With DFT-r2SCAN, we obtain for Sc₃NiPt₂Sn₃ in #189 a shear modulus of 64.2 GPa, a Young's modulus of 165 GPa, a Poisson ratio of 0.28, a density of 9.28 g/cm³, a hydrostatic bulk modulus of 125 GPa and a universal anisotropy index of 0.27.
Calculations on MnPt₅Au₂ in #139 with DFT-r2SCAN yield a shear modulus of 60.0 GPa, a Young's modulus of 164 GPa, a Poisson ratio of 0.37, a density of 18.8 g/cm³, a hydrostatic bulk modulus of 212 GPa and a universal anisotropy index of 0.30.
Calculations on ZnCrO₃ in #15 with r2SCAN+U yield a shear modulus of 58.1 GPa, a Young's modulus of 157 GPa, a Poisson ratio of 0.35, a density of 5.21 g/cm³, a hydrostatic bulk modulus of 175 GPa and a universal anisotropy index of 1.3.
Calculations on W₂O₃(PO₄)₂ in #11 with DFT-r2SCAN yield a shear modulus of 46.9 GPa, a Young's modulus of 113 GPa, a Poisson ratio of 0.20, a density of 5.21 g/cm³, a hydrostatic bulk modulus of 51.0 GPa and a universal anisotropy index of 1.6.
Calculations on Cu₂GeSeS₂ in #9 with DFT-r2SCAN yield a shear modulus of 34 GPa and a Young's modulus of 89 GPa.
Calculations on CuNi₂Te₄ in #227 with DFT-r2SCAN yield a shear modulus of 26.8 GPa, a Young's modulus of 71.8 GPa, a Poisson ratio of 0.34, a density of 7.28 g/cm³, a hydrostatic bulk modulus of 74.6 GPa and a universal anisotropy index of 0.07.
With DFT-r2SCAN, we obtain for MnIr₂Au₂Al in #99 a shear modulus of 64 GPa and a Young's modulus of 171 GPa.
With r2SCAN+rVV10, we obtain for chalcopyrite GaAlAs2 in I-42d a shear modulus of 46 GPa and a Young's modulus of 115 GPa.
With DFT-r2SCAN, we obtain for La₄ScMg₃ in #123 a shear modulus of 21.0 GPa, a Young's modulus of 52.4 GPa, a Poisson ratio of 0.25, a density of 4.44 g/cm³, a hydrostatic bulk modulus of 34.7 GPa and a universal anisotropy index of 2.4.
Calculations on Y₄SiSe₃ in #139 with DFT-r2SCAN yield a shear modulus of 50.8 GPa, a Young's modulus of 125 GPa, a Poisson ratio of 0.23, a density of 5.30 g/cm³, a hydrostatic bulk modulus of 78.6 GPa and a universal anisotropy index of 0.90.
Calculations on BaLaSb₂Se₆ in #14 with r2SCAN+rVV10 yield a shear modulus of 20.6 GPa, a Young's modulus of 52.0 GPa, a Poisson ratio of 0.26, a density of 5.82 g/cm³, a hydrostatic bulk modulus of 35.3 GPa and a universal anisotropy index of 0.77.
With DFT-r2SCAN, we obtain for Nb₄SiC₂ in #63 a shear modulus of 120 GPa, a Young's modulus of 308 GPa, a Poisson ratio of 0.29, a density of 7.37 g/cm³, a hydrostatic bulk modulus of 239 GPa and a universal anisotropy index of 0.56.